Calculated properties

| Compound | Space group | Theory | Result |
|---|---|---|---|
| Cd2PbS3 | P-3m1 | r2SCAN+rVV10 | unit cell volume 131.5 Å³; number of formula units Z 1 |
| Pd2TiIn | Fm-3m | rev-vdW-DF2 | unit cell volume (16 atoms) 263.0 Å³ |
| Ca2SF2 | P-3m1 | SevenNet-0 (machine-learned potential) | unit cell volume (5 atoms) 88.90 Å³ |
| InGaN2 | Pna21 | DFT-LDA | unit cell volume (16 atoms) 206.2 Å³ |
| Y2MgF8 | C2/m | r2SCAN+D3(BJ)-ATM | volume of the conventional unit cell (22 atoms) 282.1 Å³ |
| CaN6 | Fddd | r2SCAN meta-GGA | cell volume V (Z = 8) 736.5 Å³ |
| LaYNi2Te5 | P2/m | r2SCAN+rVV10 | unit cell volume 458.8 Å³; number of formula units Z 2 |
| CuSnCd2O4 | Imm2 | GGA-PBEsol | unit cell volume (16 atoms) 241.6 Å³ |
| CrV7O12 | R3 | r2SCAN meta-GGA | cell volume (hexagonal axes) 593.4 Å³; number of formula units Z 3 |
| Zr5GaGe3 | Cmcm | r2SCAN meta-GGA | unit cell volume (Z = 4) 692.6 Å³ |
| chalcopyrite AlCuS2 | I-42d | DFT-LDA | unit cell volume (Z = 4) 282.2 Å³ |
| YGaO3 | R-3c | SevenNet-0 (machine-learned potential) | unit cell volume (hexagonal axes, 30 atoms) 341.3 Å³; volume per atom 11.38 Å³ |